First-principles data

1. Nb₂TiTe₄ [C2/m]: r²SCAN m(Ti) 1.11 μ_B